Calculated properties

Task: estimate the BLYP result for hcp Tl.
Answer: cell volume V 72.31 Å³, number of atoms in the cell 2 and volume per atom 36.16 Å³

Q: What does PBEsol give for In8RhU2 in P4/mmm (remark: not the ground state)?
A: The cell volume V is 250.5 Å³, the number of atoms in the cell is 11 and the volume per atom is 22.77 Å³.

Task: estimate the PET-MAD-S 1.6 (machine-learned potential) result for C2InLu6Zn in P4/mmm.
Answer: cell volume V 208.6 Å³ and number of formula units Z 1

Q: What does r²SCAN+rVV10 give for Zn2Fe(CN)6 in P-31m?
A: The cell volume V (15 atoms) is 188.1 Å³.

Task: estimate the PET-OMat-S (machine-learned potential) result for Pb2SSe in I-42d.
Answer: cell volume V 616.6 Å³ and number of atoms in the cell 16

Task: estimate the HSE06 result for Al2GaInP4 in Pmm2.
Answer: cell volume V 172.7 Å³ and number of formula units Z 1

Task: estimate the PBE result for GeTe in Pnma.
Answer: cell volume V (8 atoms) 221.7 Å³

Q: What does PBE give for O3TiY in R-3c?
A: The cell volume V (hexagonal axes) is 351.7 Å³ and the number of atoms in the cell is 30.

Q: What does HSE06 give for GaO4V in C2/m?
A: The cell volume V (Z = 4) is 272.3 Å³ and the volume per atom is 11.35 Å³.

Task: estimate the SCAN result for NbNi3 in Pmmn.
Answer: cell volume V 96.19 Å³, number of atoms in the cell 8 and volume per atom 12.02 Å³

Q: What does PBEsol give for AgAlGeS4 in I-4?
A: The cell volume V (Z = 2) is 307.1 Å³.

Q: What does PET-OMat-S (machine-learned potential) give for Cs3CuRb2Sb2 in R-3m?
A: The cell volume V (hexagonal axes, 24 atoms) is 1048 Å³.

Q: What does MACE-MPA-0 (machine-learned potential) give for AlO4V in Cmcm?
A: The cell volume V is 273.6 Å³ and the number of formula units Z is 4.

Task: estimate the PBEsol result for As2Cd in I4_122.
Answer: cell volume V (Z = 4) 294.2 Å³ and volume per atom 24.52 Å³

Q: What does PET-MAD-S 1.6 (machine-learned potential) give for Cu2Ga2SeTe3 in Cm?
A: The cell volume V is 833.8 Å³ and the number of formula units Z is 4.

Task: estimate the r²SCAN+rVV10 result for F6FrRu in R-3.
Answer: cell volume V (hexagonal axes) 417.9 Å³, number of atoms in the cell 24 and volume per atom 17.41 Å³